GGA-PBEsol predicts that B1 hafnium(IV) carbide (-3% uniaxial strain parallel to [001]) has a phonon-limited resistivity at 300 K of 12.2 μΩ cm. Measurements on unstrained HfC (rock salt, Fm-3m) find a resistivity of 45 μΩ cm.
GGA-PBEsol gives BaIn2Al2 (I4/mmm) a phonon-limited resistivity at 300 K of 17.4 μΩ cm.